Simulation summary

| crystal | space group | method | calculated band gap [eV] |
|---|---|---|---|
| Al4 N3 P1 | Pm-3m | HSE | 1.69 |
| Al1 B1 Cu2 S4 | I-4 | r2SCAN+rVV10 | 2.10 |
| Cd1 K2 Se4 Ti1 | I-42m | r2SCANh | 2.74 |
| Hf2 Mo1 O8 Ti1 | C2/m | GGA-PBEsol | 0.00 |
| Cu2 Sn1 Te4 Tl2 | Fmm2 | HSE | 0.83 |
| As3 Ga1 In4 P2 | I-4m2 | B3LYP | 0.64 |
| SrCaCu2As2 | P-3m1 | HSE | 0.50 |
| Ge6 La3 N11 | P4bm | HSE | 4.25 |